Computed values

With r2SCAN, we obtain for LaPt2Sn [No. 194] a density of 12.11 g/cc, an energy above the convex hull of competing phases of 54 meV atom⁻¹, an atomization energy per atom of 5.65 eV atom⁻¹ and a DOS at EF of 0.50 per eV per atom. In experiments on Bi4S3 (ikunolite, R-3m), the density is 7.97 g/cm³. Calculations on Bi4S3 [No. 160] with r2SCAN+rVV10 yield a density of 7.12 g/cc, an energy above the convex hull of competing phases of 192 meV atom⁻¹ and an atomization energy per atom of 2.91 eV atom⁻¹. Calculations on GeMn3S3Se [No. 160] with r2SCAN+rVV10 yield a density of 4.68 g/cc, an energy above the convex hull of competing phases of 87 meV atom⁻¹ and an atomization energy per atom of 4.10 eV atom⁻¹. Calculations on AgFeMnO4 [No. 13] with r2SCAN+U yield a density of 5.07 g/cc and an energy above the convex hull of competing phases of 37 meV atom⁻¹.